First-principles data

Q: What does r²SCAN give for Ru5Co2 (space group C2/m, No. 12)?
A: The volume per atom is 12.8 Å^3/atom.

Q: What does r²SCAN give for ZnCd2S2Se (space group P3m1, No. 156) (at 3 GPa)?
A: The volume per atom is 23.4 Å^3/atom.

Task: estimate the r²SCAN result for Sn2Ga3PtCa3 (space group P31m, No. 157).
Answer: a-axis lattice constant 7.262 Å and unit cell dimension c 4.431 Å

Q: What does r²SCAN give for Mn6YGe6 (space group P6/mmm, No. 191)?
A: The per-atom electron population of the occupied Ge(4p) states is 2.9 and the normalized first moment of the occupied Ge 4p projected density of states about E_F is -3.52 eV.

Task: estimate the r²SCAN result for NaCmF4 (space group P3, No. 143).
Answer: energy above the ground-state hull 0.0 meV/atom, cohesive energy per atom 5.25 eV/atom, density ρ 7.30 g/cm^3, total moment μ_tot 2.33 μB per formula unit and E_form (SOC) -3.838 eV/atom

Task: estimate the r²SCAN result for Zr2NbBi (space group P4/mmm).
Answer: reflection dip wavelength λ_dip 410 nm and reflectivity at the bottom of the spectral dip 50 %

Q: What does GGA-PBEsol give for barium iron niobate (Ba2FeNbO6) (space group Fm-3m, No. 225) (remark: not the ground state)?
A: The volume per atom is 13.2 Å^3/atom.

Q: What does HSE06 + SOC give for holes in Sr2InSbO6 (space group P21/c)?
A: The Seebeck coefficient (1e+18 cm⁻³ doping, 300 K) is 678 μV K⁻¹, the Seebeck coefficient (1e+19 cm⁻³ doping, 300 K) is 480 μV K⁻¹, the Seebeck coefficient (1e+20 cm⁻³ doping, 300 K) is 286 μV K⁻¹ and the Seebeck coefficient (1e+21 cm⁻³ doping, 300 K) is 122 μV K⁻¹.

Task: estimate the PET-OMAD-S (machine-learned potential) result for a Pb-for-Au substitution in L12 CuAu3 (1 in 24).
Answer: energy of substitution 0.87 eV

Q: What does r²SCAN give for AlGaCu6 (space group Pmm2, No. 25)?
A: The per-atom electron population of the occupied Al(3p) states is 2.8 and the normalized first moment of the occupied Al 3p projected density of states about E_F is -3.97 eV.

Task: estimate the r²SCAN result for In6HfSc (space group P4/mmm, No. 123).
Answer: imaginary part of the dielectric constant due to interband transitions at 0.5 eV 118, imaginary part of the dielectric constant due to interband transitions at 0.75 eV 42, imaginary part of the dielectric constant due to interband transitions at 1 eV 23, imaginary part of the dielectric constant due to interband transitions at 1.25 eV 24, imaginary part of the dielectric constant due to interband transitions at 1.5 eV 27 and imaginary part of the dielectric constant due to interband transitions at 2 eV 28

Task: estimate the r²SCAN result for Sc3Y2Se6 (space group C2/m, No. 12).
Answer: Y 4d partial density of states at the Fermi level per eV per Y atom 0.66, Sc 3d partial density of states at the Fermi level per eV per Sc atom 1.04 and Se 4p partial density of states at the Fermi level per eV per Se atom 0.068